DFT results

[r2SCAN] trigonal Rb2GeF6: bulk over shear modulus = 1.96, longitudinal sound speed = 3.47 km/s, transverse sound speed = 1.91 km/s, mean sound speed = 2.13 km/s, Debye temperature = 253 K, minimum lattice thermal conductivity = 0.65 W/(m K)
[r2SCAN] SnPd6Y (space group P4/mmm, No. 123) (remark: metallic, and in good metals electrons carry most of the heat): bulk over shear modulus = 2.52, longitudinal sound speed = 4.67 km/s, transverse sound speed = 2.38 km/s, mean sound speed = 2.66 km/s, Debye temperature = 311 K, minimum lattice thermal conductivity = 0.81 W/(m K)
[r2SCAN] Al2Au2Ba (space group C2/c, No. 15) (remark: metallic, and in good metals electrons carry most of the heat): bulk over shear modulus = 3.07, longitudinal sound speed = 3.49 km/s, transverse sound speed = 1.66 km/s, mean sound speed = 1.87 km/s, Debye temperature = 191 K, minimum lattice thermal conductivity = 0.45 W/(m K)
[r²SCAN+rVV10] Bi2Y3Sb (space group P-3m1, No. 164) (remark: metallic, and in good metals electrons carry most of the heat): bulk over shear modulus = 1.63, longitudinal sound speed = 3.94 km/s, transverse sound speed = 2.29 km/s, mean sound speed = 2.54 km/s, Debye temperature = 242 K, minimum lattice thermal conductivity = 0.48 W/(m K)
[r2SCAN] NbIr (space group Pmma) (remark: metallic, and in good metals electrons carry most of the heat): bulk over shear modulus = 2.94, longitudinal sound speed = 5.15 km/s, transverse sound speed = 2.49 km/s, mean sound speed = 2.80 km/s, Debye temperature = 332 K, minimum lattice thermal conductivity = 0.89 W/(m K)
[r²SCAN+rVV10] Na2YbCdSb2 (space group Pmc21): bulk over shear modulus = 1.86, longitudinal sound speed = 3.23 km/s, transverse sound speed = 1.80 km/s, mean sound speed = 2.01 km/s, Debye temperature = 199 K, minimum lattice thermal conductivity = 0.42 W/(m K)
[r2SCAN] TlSr (space group Pm-3m, No. 221) (remark: metallic, and in good metals electrons carry most of the heat): bulk over shear modulus = 1.58, longitudinal sound speed = 2.78 km/s, transverse sound speed = 1.63 km/s, mean sound speed = 1.80 km/s, Debye temperature = 166 K, minimum lattice thermal conductivity = 0.32 W/(m K)
[r2SCAN] Y3Pt3Al8 (space group C2/m) (remark: metallic, and in good metals electrons carry most of the heat): bulk over shear modulus = 1.98, longitudinal sound speed = 5.26 km/s, transverse sound speed = 2.89 km/s, mean sound speed = 3.22 km/s, Debye temperature = 364 K, minimum lattice thermal conductivity = 0.89 W/(m K)
[r²SCAN+rVV10] TeO3 (space group C2/m): bulk over shear modulus = 1.98, longitudinal sound speed = 4.35 km/s, transverse sound speed = 2.39 km/s, mean sound speed = 2.66 km/s, Debye temperature = 333 K, minimum lattice thermal conductivity = 0.89 W/(m K)
[r2SCAN] β′-RuNb (remark: metallic, and in good metals electrons carry most of the heat): bulk over shear modulus = 4.28, longitudinal sound speed = 5.66 km/s, transverse sound speed = 2.39 km/s, mean sound speed = 2.70 km/s, Debye temperature = 321 K, minimum lattice thermal conductivity = 0.92 W/(m K)
[r2SCAN] AlKP2O7 (space group P21/c, No. 14): bulk over shear modulus = 1.36, longitudinal sound speed = 6.89 km/s, transverse sound speed = 4.20 km/s, mean sound speed = 4.64 km/s, Debye temperature = 596 K, minimum lattice thermal conductivity = 1.6 W/(m K)
[r2SCAN] Ruddlesden–Popper Nb2SrLi2O7 (space group Cmcm, No. 63): bulk over shear modulus = 1.56, longitudinal sound speed = 6.89 km/s, transverse sound speed = 4.05 km/s, mean sound speed = 4.49 km/s, Debye temperature = 588 K, minimum lattice thermal conductivity = 1.6 W/(m K)
[r2SCAN] La3Sc2S7 (space group Cm) (remark: metallic, and in good metals electrons carry most of the heat): bulk over shear modulus = 2.12, longitudinal sound speed = 5.41 km/s, transverse sound speed = 2.91 km/s, mean sound speed = 3.25 km/s, Debye temperature = 338 K, minimum lattice thermal conductivity = 0.76 W/(m K)
[r2SCAN] BaN6 (space group P21/m, No. 11): bulk over shear modulus = 3.12, longitudinal sound speed = 4.14 km/s, transverse sound speed = 1.96 km/s, mean sound speed = 2.21 km/s, Debye temperature = 259 K, minimum lattice thermal conductivity = 0.70 W/(m K)
[r²SCAN+rVV10] CuC3N7H4 (space group P-1): bulk over shear modulus = 2.51, longitudinal sound speed = 3.74 km/s, transverse sound speed = 1.91 km/s, mean sound speed = 2.14 km/s, Debye temperature = 287 K, minimum lattice thermal conductivity = 0.86 W/(m K)
[r2SCAN] Ga3Rb (space group I-4m2, No. 119): bulk over shear modulus = 1.32, longitudinal sound speed = 3.91 km/s, transverse sound speed = 2.40 km/s, mean sound speed = 2.65 km/s, Debye temperature = 271 K, minimum lattice thermal conductivity = 0.57 W/(m K)
[r²SCAN+U] V3Fe2ZnO11 (space group P-1, No. 2): bulk over shear modulus = 2.62, longitudinal sound speed = 6.17 km/s, transverse sound speed = 3.10 km/s, mean sound speed = 3.48 km/s, Debye temperature = 449 K, minimum lattice thermal conductivity = 1.3 W/(m K)
[r2SCAN] Zn2Ba2Ge (space group C2/m, No. 12) (remark: metallic, and in good metals electrons carry most of the heat): bulk over shear modulus = 1.67, longitudinal sound speed = 3.23 km/s, transverse sound speed = 1.87 km/s, mean sound speed = 2.07 km/s, Debye temperature = 196 K, minimum lattice thermal conductivity = 0.39 W/(m K)
[r2SCAN] GaNbIr2 (space group I4/mmm, No. 139) (remark: metallic, and in good metals electrons carry most of the heat): bulk over shear modulus = 2.98, longitudinal sound speed = 5.04 km/s, transverse sound speed = 2.43 km/s, mean sound speed = 2.73 km/s, Debye temperature = 329 K, minimum lattice thermal conductivity = 0.90 W/(m K)
[r²SCAN+rVV10] In2Ba3As4 (space group C2/c, No. 15): bulk over shear modulus = 1.92, longitudinal sound speed = 3.60 km/s, transverse sound speed = 2.00 km/s, mean sound speed = 2.22 km/s, Debye temperature = 208 K, minimum lattice thermal conductivity = 0.42 W/(m K)
[r²SCAN+U] Cr(BF4)F (space group C2/c): bulk over shear modulus = 1.98, longitudinal sound speed = 2.82 km/s, transverse sound speed = 1.55 km/s, mean sound speed = 1.73 km/s, Debye temperature = 215 K, minimum lattice thermal conductivity = 0.57 W/(m K)
[r2SCAN] GaNb6Ta (space group Pm-3, No. 200) (remark: metallic, and in good metals electrons carry most of the heat): bulk over shear modulus = 2.51, longitudinal sound speed = 5.37 km/s, transverse sound speed = 2.74 km/s, mean sound speed = 3.07 km/s, Debye temperature = 350 K, minimum lattice thermal conductivity = 0.89 W/(m K)
[r2SCAN] SnGaZnSc (space group Pmmm, No. 47) (remark: metallic, and in good metals electrons carry most of the heat): bulk over shear modulus = 2.27, longitudinal sound speed = 4.30 km/s, transverse sound speed = 2.27 km/s, mean sound speed = 2.53 km/s, Debye temperature = 284 K, minimum lattice thermal conductivity = 0.70 W/(m K)
[r2SCAN] Ca2VPt7P3 (space group I-4m2) (remark: metallic, and in good metals electrons carry most of the heat): bulk over shear modulus = 2.89, longitudinal sound speed = 4.47 km/s, transverse sound speed = 2.17 km/s, mean sound speed = 2.44 km/s, Debye temperature = 284 K, minimum lattice thermal conductivity = 0.75 W/(m K)